crystal; space group; functional; result
Zr3SnN; Cmcm; r2SCAN; "number of electrons in occupied 2p states per N atom 4.1; mean energy of the filled nitrogen 2p states measured from the Fermi level -5.03 eV"
Ag2Zn9Ga; P4/mmm; r2SCAN; "color coordinate L* 93; color coordinate a* 4; yellowness (b*) 3; C* value in CIELAB color space 5"